Q: What does r2SCAN+U and HSE06 give for VSiO3 in C2/c?
A: The maximum polar LO phonon wavenumber is 1130 cm-1.

Q: What does r2SCAN give for InGa2N3 in Cc?
A: The maximum polar LO phonon wavenumber is 699 cm-1.

Task: estimate the r2SCAN result for pekovite (SrSi2B2O8).
Answer: maximum polar LO phonon wavenumber 1217 cm-1

Task: estimate the r2SCAN result for K2NiF4-type Rb2MgF4 in I4/mmm.
Answer: maximum polar LO phonon wavenumber 510 cm-1

Q: What does r2SCAN give for Ba3Zr2TiO9 in P-3m1?
A: The maximum polar LO phonon wavenumber is 786 cm-1.

Task: estimate the r2SCAN+U and HSE06 result for CaFe2(P2O7)2 in P-1.
Answer: maximum polar LO phonon wavenumber 1295 cm-1

Task: estimate the r2SCAN+U+rVV10 and HSE06 result for NH4V(NH3)O(PO4) in P21.
Answer: maximum polar LO phonon wavenumber 3502 cm-1

Task: estimate the r2SCAN result for Tb3Au3Sb4 in I-43d.
Answer: maximum polar LO phonon wavenumber 165 cm-1